When intermetallic CrCo₅Pt₆ [Immm] is calculated with DFT-r2SCAN, the energy above hull is 19 meV/atom, the cohesive energy is 5.28 eV/atom, the states at Fermi level is 0.68 per eV per atom, the unenhanced Sommerfeld coefficient is 19.3 mJ/(mol K²), the density is 15.47 g/cm³ and the formation energy with spin-orbit coupling is -0.172 eV/atom. We ran DFT-r2SCAN on strontium palladium silicide (Sr₂PdSi₃) [P6/mmm] and found that its energy above hull is 0.0 meV/atom, its cohesive energy is 4.32 eV/atom, its states at Fermi level is 0.33 per eV per atom, its unenhanced Sommerfeld coefficient is 4.62 mJ/(mol K²) and its density is 4.39 g/cm³. When iron cobalt germanide (FeCo₂Ge₄) [C2/m] (+2.4% biaxial strain in the (001) plane, other dimensions held) is calculated with PBEsol+DMFT, the electronic heat capacity coefficient γ is 25.550 mJ/(mol K²). When intermetallic Mn₂Ni₉Ga [P4/mmm] is calculated with DFT-r2SCAN, the energy above hull is 3 meV/atom, the cohesive energy is 4.49 eV/atom, the states at Fermi level is 0.52 per eV per atom, the unenhanced Sommerfeld coefficient is 14.6 mJ/(mol K²) and the density is 8.80 g/cm³. When magnesium iron boride (Mg₂FeB₆) [Pbam] is calculated with DFT-r2SCAN, the energy above hull is 1 meV/atom, the cohesive energy is 5.23 eV/atom, the states at Fermi level is 0.20 per eV per atom, the unenhanced Sommerfeld coefficient is 4.14 mJ/(mol K²) and the density is 3.57 g/cm³. We ran DFT-r2SCAN on gallium bismuth antimonide (Ga₄Bi₃Sb) [P4̄3m] and found that its mean linear thermal expansion coefficient at 300 K is 7.046 10⁻⁶/K, its mean Grüneisen parameter at 300 K is 0.744, its heat capacity at constant pressure at 300 K is 193.52 J/(mol K) and its entropy at 298.15 K is 344.00 J/(mol K). We ran r2SCAN+rVV10 on amorphous Si56Al22Zr22 oxynitride with 22% N (remark: a learned potential made the glass) and found that its vibrational entropy at 300 K is 1.70 k_B per atom and its zero-point energy is 95.1 meV/atom. We ran DFT-r2SCAN on Pb3Zn3WO6(PO4)2 [P321] and found that its vibrational entropy (50 K) is 83 J/(mol K), its vibrational entropy (100 K) is 205 J/(mol K), its vibrational entropy (200 K) is 405 J/(mol K), its vibrational entropy (298 K) is 561 J/(mol K), its vibrational entropy (600 K) is 895 J/(mol K) and its vibrational entropy (1000 K) is 1171 J/(mol K). When manganese nickel zinc nitride (Mn₂NiZnN) [P4/mmm] is calculated with DFT-r2SCAN, the energy above hull is 90 meV/atom, the cohesive energy is 3.80 eV/atom, the states at Fermi level is 0.45 per eV per atom, the unenhanced Sommerfeld coefficient is 5.25 mJ/(mol K²) and the density is 7.10 g/cm³. We ran DFT-r2SCAN on niobium palladium germanide (NbPdGe) [Pnma] and found that its energy above hull is 14 meV/atom, its cohesive energy is 5.32 eV/atom, its states at Fermi level is 0.56 per eV per atom, its unenhanced Sommerfeld coefficient is 3.96 mJ/(mol K²) and its density is 9.49 g/cm³. We ran DFT-r2SCAN on bismuth copper oxyselenide (BiCuOSe) [P4/nmm] and found that its isochoric heat capacity (50 K) is 40.4 J/(mol K), its isochoric heat capacity (100 K) is 66.4 J/(mol K), its isochoric heat capacity (200 K) is 86.0 J/(mol K), its isochoric heat capacity (298 K) is 92.8 J/(mol K), its isochoric heat capacity (600 K) is 98.0 J/(mol K) and its isochoric heat capacity (1000 K) is 99.2 J/(mol K). We ran DFT-r2SCAN on AgAu3Zn2 [Cmmm] and found that its energy above hull is 19 meV/atom, its cohesive energy is 2.85 eV/atom, its states at Fermi level is 0.24 per eV per atom, its unenhanced Sommerfeld coefficient is 3.36 mJ/(mol K²), its density is 14.1 g/cm³ and its formation energy with spin-orbit coupling is -0.168 eV/atom. We ran PBEsol+DMFT on Y3Fe2B2N3 [I4/mmm] and found that its electronic heat capacity coefficient γ is 23.49 mJ/(mol K²). We ran DFT-r2SCAN on Ir2TiAl [P4/mmm] and found that its energy above hull is 56 meV/atom, its cohesive energy is 6.65 eV/atom, its states at Fermi level is 0.43 per eV per atom, its unenhanced Sommerfeld coefficient is 4.04 mJ/(mol K²), its density is 13.45 g/cm³ and its formation energy with spin-orbit coupling is -1.002 eV/atom. We ran DFT-r2SCAN on nickel platinum silicide (NiPt₃Si₄) [P2₁/m] and found that its isochoric heat capacity (50 K) is 47.2 J/(mol K), its isochoric heat capacity (100 K) is 103.2 J/(mol K), its isochoric heat capacity (200 K) is 159.2 J/(mol K), its isochoric heat capacity (298 K) is 179.2 J/(mol K), its isochoric heat capacity (600 K) is 194.4 J/(mol K) and its isochoric heat capacity (1000 K) is 197.6 J/(mol K). We ran r2SCAN+rVV10 on Ag₂AsSe₃ [Imm2] and found that its energy above hull is 54 meV/atom, its cohesive energy is 2.99 eV/atom, its states at Fermi level is 0.48 per eV per atom, its unenhanced Sommerfeld coefficient is 6.72 mJ/(mol K²) and its density is 5.80 g/cm³.